DFT results

K<sub>6</sub>U<sub>2</sub>Mo<sub>4</sub>O<sub>21</sub> in P-1, No. 2; r2SCAN; energy above the convex hull 0.0 meV/atom; cohesive energy (E<sub>coh</sub>) 5.51 eV/atom; density 3.94 g/cm3; formation energy E<sub>f</sub> calculated with spin–orbit coupling (SOC) -2.537 eV/atom
MnAlBr6 in C2/m; r²SCAN+U+rVV10; energy above the convex hull 86 meV/atom; density 4.10 g/cm3
CsNaMnCl<sub>4</sub> in P2<sub>1</sub>/m, No. 11; r²SCAN+U+rVV10; energy above the convex hull 90 meV/atom; density 2.86 g/cm3
In2NpBr8 in C2/m; r²SCAN+rVV10; energy above the convex hull 159 meV/atom; cohesive energy (E<sub>coh</sub>) 3.17 eV/atom; density 4.49 g/cm3; formation energy E<sub>f</sub> calculated with spin–orbit coupling (SOC) -1.164 eV/atom